Computed values

[DFT-PBE] ordered Ta₀.₅Nb₀.₅P [P3m1]: density of states at the Fermi energy = 0.442 states/eV per atom, mean Fermi speed = 2.031 10⁵ m/s
[revPBE] Hf1 Nb1 O6 Pb2 [P4/mmm], pressure: 9 GPa: density of states at the Fermi energy = 0.402 states/eV per atom
[TPSS] NiZnSn2 [P-3m1]: density of states at the Fermi energy = 0.381 states/eV per atom, mean Fermi speed = 9.118 10⁵ m/s